Calculated properties

r2SCAN with spin–orbit coupling gives TeSe2 (space group #166) a r2SCAN+SOC band gap of 0.07 eV.
r2SCAN predicts that PdLaKO3 (space group #12) (at 300 K) has a lattice thermal conductivity along the a axis within a single 100 nm grain of 3.0 W m-1 K-1, a phonon thermal conductivity in the b direction inside one 100 nm grain of 3.8 W m-1 K-1 and a lattice thermal conductivity κ_L of an individual 100 nm crystallite along the c axis of 1.2 W m-1 K-1.
r2SCAN with spin–orbit coupling gives electrons in LiSrSbS3 (space group P21/c) a S at carrier concentration 1e+18 cm⁻³ and T = 300 K of -414 μV/K, a S at carrier concentration 1e+19 cm⁻³ and T = 300 K of -224 μV/K, a S at carrier concentration 1e+20 cm⁻³ and T = 300 K of -79 μV/K and a S at carrier concentration 1e+21 cm⁻³ and T = 300 K of -23 μV/K.
HSE06 with spin–orbit coupling predicts that CdHg2TeSe2 (space group #36) has an electron effective mass of 0.05 mₑ.
r2SCAN gives ScZrSi2 (space group Amm2) a plasma energy ħω_p of 3.34 eV, an rms electron group velocity at E_F of 4.52 ×10⁵ m/s, a ρ_0 × λ of 20.3 ×10⁻¹⁶ Ω m², a minimum plasma frequency of 2.47 eV, a largest intraband plasma frequency of 4.40 eV and a product of resistivity and electron mean free path along the most favourable axis of 11.6 ×10⁻¹⁶ Ω m².
MACE-MPA-0 (machine-learned potential) gives AgNb5 (space group #65) (-1.5% uniaxial strain along [100]) a min. optical phonon freq. at Γ (imag. as negative) of 74.76 cm-1.
r2SCAN gives Bi3InMo2O12 (space group C2/c) (at 600 K) a Λ_median of heat-carrying phonons of 4.7 nm, a median speed of heat-carrying phonons of 1.8 km s⁻¹ and a median phonon scattering time for heat-carrying modes of 3.0 ps.
HSE06 with spin–orbit coupling gives p-type conduction in V2ZnO6 (space group #60) a maximum PF/τ at 600 K of 28 ×10¹⁰ W/(m K² s).
r2SCAN gives Hf6MnSi2 (space group P-62m) a molecular-field ordering temperature of 462 K, a Weiss constant θ of 462 K and a bandwidth of spin-wave excitations of 180 meV.
r2SCAN+SOC gives the point defect Te_i^0 in Cd6SSe2Te3 (space group #25) (24-atom cell, from the pure elements) (remark: doubtful: it includes the strain energy of another functional's geometry) a formation energy of 1.60 eV.
r2SCAN predicts that Sn2IrLa (space group #71) has a ⟨ε_2^inter⟩ (800–2500 nm) of 25.
r2SCAN gives ZnRh6Y5 (space group #71) a plasma energy ħω_p of 3.60 eV, an rms electron group velocity at E_F of 5.93 ×10⁵ m/s, a ρ_0 × λ of 24.4 ×10⁻¹⁶ Ω m², a minimum plasma frequency of 3.22 eV, a largest intraband plasma frequency of 3.94 eV and a product of resistivity and electron mean free path along the most favourable axis of 22.1 ×10⁻¹⁶ Ω m².